r²SCAN predicts that H6InKRu in P312 has a splitting of the top two valence bands of 0.12 eV. r²SCAN gives IrRhSb2Ti2 in Pm a splitting of the top two valence bands of 0.00 eV. r2SCAN+rVV10 gives antifluorite Rb2Te in Fm-3m a splitting of the top two valence bands of 0.00 eV. r²SCAN predicts that F6PbRa2 in Immm has a splitting of the top two valence bands of 1.14 eV. r²SCAN gives BaV2O6 in P-31m a splitting of the top two valence bands of 0.42 eV. r2SCAN+rVV10 predicts that AuCl4K in P21/c has a splitting of the top two valence bands of 0.00 eV. r²SCAN gives Ag2Al2S3Se in C2 a splitting of the top two valence bands of 0.20 eV. r²SCAN gives As3PrZn3 in P63/mmc a splitting of the top two valence bands of 0.00 eV. r²SCAN predicts that Na3O2Tl in Pnma has a splitting of the top two valence bands of 0.00 eV. r²SCAN predicts that CuRaS3Sc in Cmcm has a splitting of the top two valence bands of 0.11 eV. r2SCAN+rVV10 predicts that Cu2Fr2Te4Ti in C222 has a splitting of the top two valence bands of 0.29 eV. r2SCAN+rVV10 gives YAsOSe2 in P4/nmm a splitting of the top two valence bands of 0.00 eV. r2SCAN+rVV10 gives Br4GaNa in Pnma a splitting of the top two valence bands of 0.00 eV. r²SCAN gives SnF3 in P42/mcm a splitting of the top two valence bands of 0.51 eV. r2SCAN+rVV10 predicts that Br6CaLaRb in P-31c has a splitting of the top two valence bands of 0.00 eV. r2SCAN+rVV10 predicts that tribasic lead sulfate (H2O8Pb4S) has a splitting of the top two valence bands of 0.31 eV. r²SCAN gives AcFN in C2/m a splitting of the top two valence bands of 0.17 eV. r2SCAN+rVV10 gives SnGe4Te4Se in R3m a splitting of the top two valence bands of 0.28 eV. r2SCAN+rVV10 predicts that BaTiS4 in C2/c has a splitting of the top two valence bands of 0.00 eV. r2SCAN+rVV10 predicts that BiBr6Cs2In in P21/c has a splitting of the top two valence bands of 0.43 eV. r2SCAN+rVV10 gives Ho2Rb3Se6Y in C2/m a splitting of the top two valence bands of 0.00 eV. r²SCAN predicts that CdBeO2 in Pna21 has a splitting of the top two valence bands of 0.00 eV. r2SCAN+rVV10 predicts that DyKSe2 in R-3m has a splitting of the top two valence bands of 0.00 eV. r2SCAN+rVV10 predicts that Ag3BrSe3Te in R3m has a splitting of the top two valence bands of 0.47 eV.